Simulation summary

At the r2SCAN+D3(BJ)-ATM level, RhKS₂ (space group P-3m1) shows a cell volume (Z = 1) of 79.84 Å³ and a volume per atom of 19.96 Å³. According to r²SCAN, ordered CdSe₀.₅S₀.₅ (space group I-42d) has a volume of the conventional unit cell (16 atoms) of 432.6 Å³. According to SevenNet-0 (machine-learned potential), Li2ZrF6 (space group P-31m) has a unit cell volume of 105.5 Å³ and a number of atoms in the cell of 9. At the r2SCAN+rVV10 level, Ba₃H₂I₃F (space group P4/nmm) shows a volume of the unit cell of 512.3 Å³ and a number of atoms in the cell of 18.